Calculated properties

Crystal  Space group  Case  Method  Remark  Result
trigonal Ga$_{8}$TeSe$_{7}$  No. 156  -1.5% [11$\bar{2}$0] uniaxial strain  r2SCAN+D3(BJ)  -  wavenumber of the lowest-lying optical phonon at the Brillouin zone centre (negative if imaginary) 11.71 cm-1
orthorhombic LaHfFe$_{10}$  No. 47  -  r2SCAN  -  La-site V$_{zz}$ -12.4 ×10²¹ V/m²; EFG asymmetry (La) 0.45; magnitude of the La quadrupole coupling constant 62.0 MHz; max. NQR freq. (La) 13.0 MHz; Hf-site V$_{zz}$ 24.5 ×10²¹ V/m²; EFG asymmetry (Hf) 0.17
film of R$\bar{3}$m Sb$_{2}$Te$_{3}$(0001) on P312 SrGeTeO$_{6}$(11$\bar{2}$2)  -  -  r2SCAN+rVV10  -  separation work 0.303 J/m2; shortest distance across the interface 3.04 Å; interface dipole -0.507 eV
B1 PbSe  -  strained +2.25% in shear between [110] and [001]  rVV10  -  wavenumber of the lowest-lying optical phonon at the Brillouin zone centre (negative if imaginary) 36.07 cm-1
cubic Co$_{2}$ZrAl  No. 225  -  r2SCAN  -  ε″ (interband, 0.5 eV) 12; ε″ (interband, 0.75 eV) 11; ε″ (interband, 1 eV) 9.2; ε″ (interband, 1.25 eV) 13; ε″ (interband, 1.5 eV) 16; ε″ (interband, 2 eV) 17
monoclinic SnGe$_{3}$O$_{8}$  No. 12  -  PBEsol  -  calculated bandgap 1.21 eV
tetragonal Pt$_{2}$Ge  No. 139  -  r2SCAN  -  formation energy per atom -0.43 eV/atom
BaSi4O9  P321  -  r2SCAN  -  single-crystal elastic constant C11 218 GPa; single-crystal elastic constant C12 71.7 GPa; single-crystal elastic constant C13 71.5 GPa; single-crystal elastic constant C33 228 GPa; single-crystal elastic constant C44 75.4 GPa; single-crystal elastic constant C14 -4.9 GPa
rock-salt CaS  -  calculated at 600 K  r2SCAN  -  median free path of the heat carriers 18 nm; median speed of heat-carrying phonons 3.5 km s⁻¹; thermal-conductivity-weighted median phonon lifetime 4.8 ps
WMo3C4  P-6m2  -  PBEsol  -  wavenumber of the lowest-lying optical phonon at the Brillouin zone centre (negative if imaginary) 192.4 cm-1; phonon contribution to the basal-plane electrical resistivity at 300 K 8.054 μΩ-cm; phonon-limited resistivity along the c axis at 300 K 9.314 μΩ-cm; electron-phonon interaction constant lambda 0.169; electron mean free path λ (300 K) 22.93 nm
Sr3Lu4O9  R3  at 600 K  r2SCAN  -  lattice contribution to the thermal conductivity along a within one grain of size 100 nm 1.8 W m⁻¹ K⁻¹; intragrain lattice thermal conductivity along b for a grain size of 100 nm 1.8 W m⁻¹ K⁻¹; grain-interior phonon thermal conductivity parallel to c at 100 nm grain size 1.8 W m⁻¹ K⁻¹
La2BrCl5  Pm  -  HSE06  -  calculated E$_{g}$^dir 5.42 eV; calculated band gap including spin-orbit coupling 5.34 eV; calculated minimum direct band gap with spin-orbit coupling 5.34 eV
monoclinic SbP$_{2}$O$_{6}$F  No. 15  -  r2SCAN+rVV10  has imaginary modes  most imaginary phonon frequency -190 cm-1; max. phonon frequency 1343 cm-1; highest zone-center longitudinal optical phonon frequency 1340 cm-1
monoclinic Zn$_{3}$ZrS$_{5}$  No. 12  -  r2SCAN+rVV10  -  formation energy per atom -1.15 eV/atom
orthorhombic LiCrVO$_{4}$  No. 74  -  r2SCAN+U  -  cell volume per atom 10.1 A^3/atom
monoclinic Na$_{2}$NiPuO$_{6}$  No. 14  -  r2SCAN+U  -  distance to the convex hull 77 meV per atom; crystallographic density D$_{x}$ 6.45 g/cm³; spin-orbit-corrected formation energy per atom -2.022 eV/atom